Simulation summary

HMnO7P2 (001) surface (space group P21/c), outermost layer Mn, subsurface HO4, from the bulk band edges by hybrid DFT (HSE06) → VBM depth below vacuum 9.20 eV
BiCa2OSbSr2 (100) surface (space group I4mm), slab thickness = 4.8 Å by r2SCAN+rVV10 → VBM depth below vacuum 3.11 eV
Ca2CrN3 (001) surface (space group P-1), outermost layer N, subsurface Ca, from the bulk band edges by hybrid DFT (HSE06) → VBM depth below vacuum 4.66 eV
Hf2S2Se4Zr (space group C2/m), nanosheet, number of layers: 1 by rVV10 → VBM depth below vacuum 5.87 eV
CsPdRbSe2 (010) surface (space group Imm2), slab thickness = 7.6 Å by DFT (r2SCAN) → VBM depth below vacuum 3.88 eV
Cs2PSe5 (001) surface (space group P-1), outermost layer Se, subsurface Cs, from the bulk band edges by hybrid DFT (HSE06) → VBM depth below vacuum 4.71 eV
anti-Ruddlesden-Popper OP2Sr4 (001) surface by r2SCAN+rVV10 → VBM depth below vacuum 3.17 eV
Ba2(O2)2·H2O (100) surface (space group Fmm2) by DFT (r2SCAN) → VBM depth below vacuum 4.91 eV
Fe2SSe3 (001) surface (space group Pm), outermost layer Se, subsurface Fe and Se, from the bulk band edges by hybrid DFT (HSE06) → VBM depth below vacuum 5.36 eV
spinel Cr2S4Zn (110) surface (space group Fd-3m), outermost layer half a plane of S, subsurface half a plane of Cr, half a plane of S and ZnCrS2, from the bulk band edges by DFT (r2SCAN) → VBM depth below vacuum 6.28 eV
C7H8CuIN2O (space group P-1), (01-1) surface, ending in H (out of OH2) over OH (out of OH2) and CH, from the bulk band edges by hybrid DFT (HSE06) → VBM depth below vacuum 5.46 eV
Bi2Si3O9 (space group P63/m), (10-10) surface, ending in 2 O over Bi2O2, Si, O, Si, O and 2 O, from the bulk band edges by DFT (r2SCAN) → VBM depth below vacuum 7.79 eV